DFT results

compound, method, remark, optical dielectric constant, ε_s
melt-quenched amorphous 77.3SiO₂-16.6Al₂O₃-6.1B₂O₃ (mol%), r2SCAN+rVV10, a learned potential made the glass, 2.26, 4.59